Calculated properties

Compound  Space group  System  Functional  Remark  Result  measured
tetragonal SSe3Sr4  P4/mmm  -  HSE06  -  high-frequency dielectric constant ε∞ 4.54; RI 2.13; linear birefringence 0.002; sub-bandgap reflectance 0.130; electronic polarizability 30.6 Å³ per formula unit  -
rhombohedral ordered Ga0.8Al0.2Sb  R3m  O_Sb, on the 3a site, fractional coordinates 0, 0, 0.85  r2SCAN+rVV10 with HSE06 band edges  -  ε(+1/−1) − Ev 0.26 eV; Ec − ε(+1/−1) 0.71 eV  -
trigonal MgSSeZn  P3m1  V_S  r2SCAN with HSE06 band edges  further charges may be stable  ε(+2/0) − Ev 2.04 eV; Ec − ε(+2/0) 0.82 eV  -
orthorhombic Cd3Se2SnTe2  Fmm2  -  HSE06  -  calculated E_gap 0.00 eV  -
monoclinic Ca2AlNbO6 (calcium aluminum niobium oxide)  P2_1/c  -  r2SCAN  -  calculated E_gap 4.03 eV  -
Sr2CaNpN4  Fmm2  -  r2SCAN  -  V/N 16.4 Å^3/atom  -
D022 Ni3Ta  I4/mmm  -  the Boltzmann equation for a metal (r2SCAN, scaled by Ziman's formula, with PBEsol's spin-orbit correction)  -  electrical resistivity due to phonon scattering at 77 K in the Ziman approximation, using r2SCAN with any correction for spin-orbit interaction 1.26 μΩ·cm  -
monoclinic YHf5N6 (yttrium hafnium nitride)  C2/m  -  r2SCAN  -  V/N 12.0 Å^3/atom  -
cubic LiI (lithium iodide)  Fm-3m  -  revPBE  -  high-frequency dielectric constant ε∞ 3.93  electronic permittivity 3.8
orthorhombic Ag2O4P (010)  Fddd  outermost layer 2 O, subsurface Ag  r2SCAN  -  work function Φ 6.81 eV  -
tetragonal At2Cl2Cs2Pb  I4/mmm  -  SCAN  -  E_form -1.65 eV per atom  -
C2/c Bi2Se3O10(110) on P21/c PrCuS2(110)  -  -  r2SCAN+rVV10 with HSE06 band edges  4f levels left out  valence band offset of Bi2Se3O10 with respect to PrCuS2 -3.47 eV  -